| compound | space group | method | result |
|---|---|---|---|
| HfTi2Ni | P4/mmm | DFT-r2SCAN | Hf 5d projected DOS at the Fermi level (states/eV per Hf atom) 0.49; Ti 3d projected DOS at the Fermi level (states/eV per Ti atom) 1.10; Ni 3d projected DOS at the Fermi level (states/eV per Ni atom) 0.55 |
| CuTaNbTe4 | Pm | DFT-r2SCAN | Cu 3d projected DOS at the Fermi level (states/eV per Cu atom) 0.15; Ta 5d projected DOS at the Fermi level (states/eV per Ta atom) 0.74; Nb 4d projected DOS at the Fermi level (states/eV per Nb atom) 1.01; Te 5s projected DOS at the Fermi level (states/eV per Te atom) 0.011; Te 5p projected DOS at the Fermi level (states/eV per Te atom) 0.24 |
| Mn3Pd12Cu | P4/mmm | DFT-r2SCAN | Mn 3d projected DOS at the Fermi level (states/eV per Mn atom) 0.20; Pd 4d projected DOS at the Fermi level (states/eV per Pd atom) 0.94; Cu 3d projected DOS at the Fermi level (states/eV per Cu atom) 0.18 |
| weberite-type Ag2Te2O7 | - | DFT-r2SCAN | Ag 4d projected DOS at the Fermi level (states/eV per Ag atom) 0.29; Te 5s projected DOS at the Fermi level (states/eV per Te atom) 0.004; Te 5p projected DOS at the Fermi level (states/eV per Te atom) 0.003; O 2p projected DOS at the Fermi level (states/eV per O atom) 0.056 |
| TiV6Fe2 | C2/m | DFT-r2SCAN | Ti 3d projected DOS at the Fermi level (states/eV per Ti atom) 0.55; V 3d projected DOS at the Fermi level (states/eV per V atom) 0.80; Fe 3d projected DOS at the Fermi level (states/eV per Fe atom) 0.32 |
| WNiPd4 | C2/c | DFT-r2SCAN | W 5d projected DOS at the Fermi level (states/eV per W atom) 1.33; Ni 3d projected DOS at the Fermi level (states/eV per Ni atom) 1.40; Pd 4d projected DOS at the Fermi level (states/eV per Pd atom) 0.40 |
| YMgSn2 | P4/mmm | DFT-r2SCAN | Y 4d projected DOS at the Fermi level (states/eV per Y atom) 0.68; Sn 5s projected DOS at the Fermi level (states/eV per Sn atom) 0.076; Sn 5p projected DOS at the Fermi level (states/eV per Sn atom) 0.42 |
| NaAuSnTe2 | P2/c | r²SCAN+rVV10 | Au 5d projected DOS at the Fermi level (states/eV per Au atom) 0.040; Sn 5s projected DOS at the Fermi level (states/eV per Sn atom) 0.067; Sn 5p projected DOS at the Fermi level (states/eV per Sn atom) 0.10; Te 5s projected DOS at the Fermi level (states/eV per Te atom) 0.003; Te 5p projected DOS at the Fermi level (states/eV per Te atom) 0.098 |
| Mg4PtBi | C2/c | DFT-r2SCAN | Pt 5d projected DOS at the Fermi level (states/eV per Pt atom) 0.11; Bi 6s projected DOS at the Fermi level (states/eV per Bi atom) 0.021; Bi 6p projected DOS at the Fermi level (states/eV per Bi atom) 0.29 |
| RhPt7Bi2Sb2 | I4/mmm | DFT-r2SCAN | Rh 4d projected DOS at the Fermi level (states/eV per Rh atom) 2.00; Pt 5d projected DOS at the Fermi level (states/eV per Pt atom) 0.48; Bi 6s projected DOS at the Fermi level (states/eV per Bi atom) 0.045; Bi 6p projected DOS at the Fermi level (states/eV per Bi atom) 0.41; Sb 5s projected DOS at the Fermi level (states/eV per Sb atom) 0.042; Sb 5p projected DOS at the Fermi level (states/eV per Sb atom) 0.39 |
| BaIr2Sb2 | P2_1/m | DFT-r2SCAN | Ba 5d projected DOS at the Fermi level (states/eV per Ba atom) 0.36; Ir 5d projected DOS at the Fermi level (states/eV per Ir atom) 0.59; Sb 5s projected DOS at the Fermi level (states/eV per Sb atom) 0.031; Sb 5p projected DOS at the Fermi level (states/eV per Sb atom) 0.34 |
| Sr2MnAlTe5 | Cmc2_1 | r²SCAN+rVV10 | Sr 4d projected DOS at the Fermi level (states/eV per Sr atom) 0.043; Mn 3d projected DOS at the Fermi level (states/eV per Mn atom) 0.20; Al 3p projected DOS at the Fermi level (states/eV per Al atom) 0.018; Te 5s projected DOS at the Fermi level (states/eV per Te atom) 0.005; Te 5p projected DOS at the Fermi level (states/eV per Te atom) 0.30 |